{"formula": "Cr₂N₇VZr₄", "sg": "C2/m", "xc": "PBEsol", "unit-cell volume [Å³]": 297.9, "number of atoms in the cell": 28}
{"formula": "PbSSnTe", "sg": "R3m", "xc": "LDA", "unit-cell volume (hexagonal axes) [Å³]": 327.3, "number of formula units Z": 3}
{"formula": "La₃NOSe₂", "sg": "C2/m", "xc": "r2SCAN", "unit-cell volume [Å³]": 679.8, "number of formula units Z": 4, "volume per atom [Å³]": 24.28}
{"formula": "Lu₇Ni₂Te₂", "sg": "Imm2", "xc": "r2SCAN", "unit-cell volume [Å³]": 535.9, "number of formula units Z": 2, "volume per atom [Å³]": 24.36}
{"formula": "AgIn₆Ni₄Pd", "sg": "P2/m", "xc": "PBEsol", "unit-cell volume [Å³]": 218.3, "number of atoms in the cell": 12, "volume per atom [Å³]": 18.19}
{"formula": "B1 FRb", "xc": "LDA", "unit-cell volume (8 atoms) [Å³]": 163.4, "volume per atom [Å³]": 20.43}
{"formula": "Cl₆Rb₂Th", "sg": "Fm-3m", "xc": "r²SCAN+rVV10", "unit-cell volume [Å³]": 1135, "number of atoms in the cell": 36}
{"formula": "ordered Hg₀.₇₅Cd₀.₂₅Se₀.₅Te₀.₅", "sg": "R3m", "xc": "PET-MAD-S 1.6 (machine-learned potential)", "unit-cell volume (hexagonal axes, 24 atoms) [Å³]": 779.0}